Calculated properties

At the r2SCAN level, CuAlBPN₄ (space group I-4) shows a total magnetic moment per atom of 0.00 Bohr magnetons per atom.

At the r2SCAN level, La₂RuSn₂ (space group C2/m) shows a total magnetic moment per atom of 0.08 Bohr magnetons per atom.

At the r2SCAN+U level, Ag₂Mn₃Cl₈ (space group R-3m) shows a total magnetic moment per atom of 0.00 Bohr magnetons per atom.

At the r2SCAN+U+rVV10 level, K₂TiCl₄F (space group P4/mmm) shows a total magnetic moment per atom of 0.00 Bohr magnetons per atom.

According to r2SCAN, Fe₅Ga (space group C2/m) has a total magnetic moment per atom of 2.10 Bohr magnetons per atom.

According to r2SCAN, SrNiSn₃ (space group I4mm) has a total magnetic moment per atom of 0.00 Bohr magnetons per atom.

At the r2SCAN level, tetragonal Cu₂S shows a total magnetic moment per atom of 0.00 Bohr magnetons per atom.

According to PBEsol, Mg₂Pd₂H (space group Cmce) has a total magnetic moment per atom of 0.00 Bohr magnetons per atom.

At the r2SCAN level, Pd₂HfGa (space group P6₃/mmc) shows a total magnetic moment per atom of 0.00 Bohr magnetons per atom.

At the r2SCAN+rVV10 level, TmTe (space group Fm-3m) (remark: 4f moments left out) shows a total magnetic moment per atom of 0.00 Bohr magnetons per atom.

At the r2SCAN+rVV10 level, IrSF (space group Pbcn) shows a total magnetic moment per atom of 0.00 Bohr magnetons per atom.

At the r2SCAN level, Fe₂BiSbO₈ (space group Immm) (remark: not the ground state) shows a total magnetic moment per atom of 0.83 Bohr magnetons per atom.

At the LDA+U level, H2MnO2 (space group C2/m) (-3% biaxial strain in the (001) plane) shows a total magnetic moment per atom of 0.00 Bohr magnetons per atom.

At the r2SCAN level, Sc9GaN9 (space group P4/mmm) (remark: the magnetic order is undecided) shows a total magnetic moment per atom of 0.01 Bohr magnetons per atom.

At the r2SCAN level, Ag₃O (space group P-3m1) (remark: the magnetic order is undecided) shows a total magnetic moment per atom of 0.08 Bohr magnetons per atom.

At the r2SCAN level, Y₃Fe₂Zn (space group P4/mmm) (remark: doubtful: it relaxed to a cell whose proportions differ from the given one's by over 8%) shows a total magnetic moment per atom of 0.60 Bohr magnetons per atom.